We ran HSE on orthorhombic Ca5Al6O14 (pentacalcium trialuminate) (Cmc21) and found that its formation energy is -3.15 eV per atom.

We ran r2SCAN+rVV10 on Fr2CaCl4 (I4/mmm) and found that its formation energy is -2.55 eV per atom.

We ran SevenNet-l3i5 (machine-learned potential) on orthorhombic Ge2 Mo1 Si2 Ta1 (Amm2) and found that its formation energy is -0.23 eV per atom.

We ran r²SCAN on tetragonal La4 Sc1 Y4 (I4/mmm) and found that its formation energy is 0.06 eV per atom.

When monoclinic Cd1 Hg1 Mg3 Se1 Te4 (Cm) is calculated with r2SCAN+D3(BJ) (remark: doubtful: it includes the strain energy of another functional's geometry), the formation energy is -0.79 eV per atom.

When monoclinic Cu1 I16 K7 Pb4 (Pm) is calculated with HSEsol, the formation energy is -1.12 eV per atom.

We ran r²SCAN on triclinic Co1 Cu5 Pt4 (P-1) and found that its formation energy is -0.14 eV per atom.

We ran GGA-PBEsol on monoclinic Al1 As1 P1 Sb1 (Cm) and found that its formation energy is -0.07 eV per atom.

When monoclinic Ca2 S6 Sc1 U1 (P21/c) is calculated with r²SCAN, the formation energy is -2.07 eV per atom.

When tetragonal Eu1 Ir2 Si2 (I4/mmm) is calculated with r2SCAN+D4, the formation energy is -1.06 eV per atom.

We ran r²SCAN on monoclinic Cr2 Cu5 Ga3 (P21/m) and found that its formation energy is -0.09 eV per atom.

We ran r²SCAN on monoclinic Ag1 Bi1 F6 Tl2 (C2/m) and found that its formation energy is -2.00 eV per atom.

We ran r²SCAN on monoclinic Ag2 S1 Sn1 Te2 (Cc) and found that its formation energy is -0.19 eV per atom.

We ran r2SCAN+rVV10 on tetragonal Al2 Pd5 Y1 (I4/mmm) and found that its formation energy is -0.95 eV per atom.

We ran r²SCAN on triclinic Al9 K1 Mg4 O36 Si9 (P1) and found that its formation energy is -3.12 eV per atom.

When orthorhombic Bi3 Ni3 Ti2 (Fddd) is calculated with r2SCAN+rVV10, the formation energy is -0.23 eV per atom.